According to strained cells' levels (r2SCAN, without spin-orbit coupling), ZnBeGe2N4 in I-4 has a CBM deformation potential E_def of 6.0 eV. According to strained cells' levels (r2SCAN, without spin-orbit coupling), AgInS2 in P-4m2 has a CBM deformation potential E_def of 4.2 eV. According to strained cells' levels (r2SCAN, without spin-orbit coupling), Al8SbAs7 in F-43m has a CBM deformation potential E_def of 2.0 eV. At the strained cells' levels (r2SCAN, without spin-orbit coupling) level, Li6Hf2Zr5TiNi8In6Pb2 in Cm, no. 8 (temperature: 300, bands: hse06, carriers: electrons, doping: 19) shows a CBM deformation potential E_def of 0.2 eV. According to strained cells' levels (r2SCAN, without spin-orbit coupling), skippenite (Bi2TeSe2) in R-3m has a CBM deformation potential E_def of 3.5 eV. According to strained cells' levels (r2SCAN, without spin-orbit coupling), marcasite-type RuTe2 in Pnnm (temperature: 300, bands: hse06, carriers: electrons, doping: 19) has a CBM deformation potential E_def of 3.3 eV.